First-principles data

AgBiI$_4$ (space group Imma, no. 74) by r²SCAN+rVV10 -> cell volume V (Z = 4) 912.2 Å³
HfTi$_2$Mo$_9$ (space group Immm, no. 71) by r²SCAN+SOC -> cell volume V 384.0 Å³, number of formula units Z 2
cubic double perovskite Cs$_2$AgSbI$_6$ by PBEsol -> cell volume V (Z = 4) 1653 Å³
NaAgPdSe$_2$ (space group C2/m, no. 12) by r²SCAN -> cell volume V (Z = 4) 473.2 Å³, volume per atom 23.66 Å³
InMn$_2$Rh$_3$ (space group P4/mmm, no. 123) by r²SCAN -> cell volume V 89.10 Å³, number of formula units Z 1
Hf$_3$N$_4$ (space group I4/mmm, no. 139) by r²SCAN -> cell volume V 176.8 Å³, number of formula units Z 2, volume per atom 12.63 Å³
Cu by PBEsol -> cell volume V 45.04 Å³, number of atoms in the cell 4, volume per atom 11.26 Å³
GaAl$_3$S$_6$ (space group Pc, no. 7) by r²SCAN -> cell volume V 438.6 Å³, number of atoms in the cell 20
LaRu2B2 (space group Fddd) by PBEsol -> cell volume V 591.5 Å³, number of atoms in the cell 40, volume per atom 14.79 Å³
RbBa$_2$Sr$_2$Ca$_2$H$_5$S$_4$ (space group Ccce, no. 68) by r²SCAN0 -> cell volume V 1487 Å³, number of formula units Z 4
Ta$_9$W$_2$B$_8$ (space group Immm, no. 71) by PBE -> cell volume V (38 atoms) 464.4 Å³
V2MoRu (space group Fm-3m) by r²SCAN+rVV10 -> cell volume V 218.4 Å³, number of formula units Z 4, volume per atom 13.65 Å³
AgNpO$_4$ (space group Cmmm, no. 65) by r²SCAN -> cell volume V 175.2 Å³, number of atoms in the cell 12
Li$_2$CdP$_4$O$_{12}$ (space group Pnma, no. 62) by r²SCAN -> cell volume V 909.0 Å³, number of formula units Z 4
As$_2$TeSeBr$_2$ (space group Pm, no. 6) by rev-vdW-DF2 -> cell volume V (6 atoms) 167.7 Å³
SnBiSbSe$_4$ (space group I-4m2, no. 119) by LDA -> cell volume V 384.0 Å³, number of atoms in the cell 14